Simulation summary

Task: estimate the r²SCAN+rVV10 with HSE06 band edges result for Mg2V2O7(001) covered by BaMg2Bi2(0001).
Answer: valence band step from Mg2V2O7 to BaMg2Bi2 4.14 eV and conduction band step from Mg2V2O7 to BaMg2Bi2 0.49 eV

Task: estimate the r²SCAN+rVV10 with HSE06 band edges result for Fm-3m LiCl(100) on P43212 ZnP2(001).
Answer: valence band step from ZnP2 to LiCl -2.79 eV and conduction band step from ZnP2 to LiCl 2.98 eV

Q: What does r²SCAN+rVV10 with HSE06 band edges give for MoSe2(0001) covered by RbGeI3(110)?
A: The valence band step from MoSe2 to RbGeI3 is 0.435 eV and the conduction band step from MoSe2 to RbGeI3 is -0.608 eV.

Task: estimate the HSE result for F-43m CuI(110) on I-42d CuAlTe2(110), fit 2 (remark: this method missed its lab check).
Answer: valence band step from CuAlTe2 to CuI -0.03 eV and conduction band step from CuAlTe2 to CuI 0.41 eV

Q: What does r²SCAN+rVV10 with HSE06 band edges give for trigonal SiO2(10-10) covered by La4Ti3O12(0001)?
A: The valence band step from SiO2 to La4Ti3O12 is 1.68 eV and the conduction band step from SiO2 to La4Ti3O12 is -1.69 eV.

Q: What does r²SCAN+rVV10 with HSE06 band edges give for Sr3P4(110) covered by RbI(100)?
A: The valence band step from Sr3P4 to RbI is -3.07 eV and the conduction band step from Sr3P4 to RbI is 0.03 eV.

Q: What does r²SCAN+rVV10 with HSE06 band edges give for Sc2S3(001) covered by Cu2HgGeS4(110)?
A: The valence band step from Sc2S3 to Cu2HgGeS4 is 0.105 eV and the conduction band step from Sc2S3 to Cu2HgGeS4 is -0.743 eV.

Task: estimate the r²SCAN+rVV10 with HSE06 band edges result for KHoS2(10-14) covered by BeO(10-10) (remark: 4f levels left out).
Answer: valence band step from KHoS2 to BeO -2.31 eV and conduction band step from KHoS2 to BeO 4.11 eV

Q: What does r²SCAN+rVV10 with HSE06 band edges give for BaSe3(100) covered by WSe2(0001)?
A: The valence band step from BaSe3 to WSe2 is 0.920 eV and the conduction band step from BaSe3 to WSe2 is 0.478 eV.

Task: estimate the r²SCAN+rVV10 with HSE06 band edges result for CuInSe2(101) covered by PrOI(001) (remark: 4f levels left out).
Answer: valence band step from CuInSe2 to PrOI -1.16 eV and conduction band step from CuInSe2 to PrOI 2.42 eV

Q: What does r²SCAN+rVV10 with HSE06 band edges give for Pa-3 PtAs2(100) on Cmce Ba2PdF6(100)?
A: The valence band step from Ba2PdF6 to PtAs2 is 2.72 eV.

Q: What does r²SCAN+rVV10 with HSE06 band edges give for MnTiO3(01-12) covered by tetragonal HfO2(100)?
A: The valence band step from MnTiO3 to HfO2 is -1.67 eV and the conduction band step from MnTiO3 to HfO2 is 1.27 eV.

Task: estimate the r²SCAN+rVV10 with HSE06 band edges result for Fm-3m KCl(110) on I4/m Ga2Te5(101).
Answer: valence band step from Ga2Te5 to KCl -2.78 eV and conduction band step from Ga2Te5 to KCl 2.32 eV

Task: estimate the r²SCAN+rVV10 with HSE06 band edges result for Fm-3m Rb2S(111) on I4/mmm Ba2ZnN2(110).
Answer: valence band step from Ba2ZnN2 to Rb2S -1.16 eV and conduction band step from Ba2ZnN2 to Rb2S 0.62 eV

Q: What does r²SCAN+rVV10 with HSE06 band edges give for F-43m SiC(110) on F-43m ScPdSb(110)?
A: The valence band step from ScPdSb to SiC is -1.83 eV and the conduction band step from ScPdSb to SiC is -0.00450 eV.

Task: estimate the r²SCAN+rVV10 with HSE06 band edges result for MgPdF6(11-20) covered by In2Ge2O7(110), lattice match 2.
Answer: valence band step from MgPdF6 to In2Ge2O7 1.86 eV and conduction band step from MgPdF6 to In2Ge2O7 1.50 eV

Q: What does r²SCAN+rVV10 with HSE06 band edges give for rhombohedral Al2O3(01-12) covered by ferroelectric orthorhombic ZrO2(110)?
A: The valence band step from Al2O3 to ZrO2 is 0.716 eV and the conduction band step from Al2O3 to ZrO2 is -1.98 eV.

Q: What does r²SCAN+rVV10 with HSE06 band edges give for tetragonal HfO2(001) covered by RuP2(101)?
A: The valence band step from HfO2 to RuP2 is 4.06 eV and the conduction band step from HfO2 to RuP2 is -1.20 eV.

Q: What does r²SCAN+rVV10 with HSE06 band edges give for F-43m GaAs(110) on P42/mnm GeO2(110)?
A: The valence band step from GeO2 to GaAs is 2.60 eV and the conduction band step from GeO2 to GaAs is 0.156 eV.

Q: What does r²SCAN+rVV10 with HSE06 band edges give for hexagonal CdSe(11-20) covered by triclinic HfZrO4(001) [baddeleyite (001)]?
A: The valence band step from CdSe to HfZrO4 is -2.12 eV and the conduction band step from CdSe to HfZrO4 is 1.79 eV.

Task: estimate the r²SCAN+rVV10 with HSE06 band edges result for Rb2HgO2(001) covered by BaWO4(001).
Answer: valence band step from Rb2HgO2 to BaWO4 -2.05 eV and conduction band step from Rb2HgO2 to BaWO4 0.776 eV

Q: What does r²SCAN+rVV10 with dielectric-dependent hybrid r²SCAN band edges give for AlInP2(100) [zincblende (110)] covered by AgAlSe2(110), lattice match 2 (remark: this method missed its lab check)?
A: The valence band step from AlInP2 to AgAlSe2 is -0.50 eV and the conduction band step from AlInP2 to AgAlSe2 is -0.09 eV.

Task: estimate the r²SCAN+rVV10 with HSE06 band edges result for AgAlS2(103) covered by AgInS2(103) (remark: not checked against measurements).
Answer: valence band step from AgAlS2 to AgInS2 0.38 eV and conduction band step from AgAlS2 to AgInS2 -1.35 eV

Task: estimate the r²SCAN+rVV10 with HSE06 band edges result for InGa3N4(010) [wurtzite (11-20)] covered by LaCuOS(001).
Answer: valence band step from InGa3N4 to LaCuOS 0.36 eV and conduction band step from InGa3N4 to LaCuOS 1.03 eV